hexagonal Cu1 Hf1 Sn1 [P6_3/mmc] by PET-OMat-S (machine-learned potential) => unit cell volume 110.9 Å³, number of formula units Z 2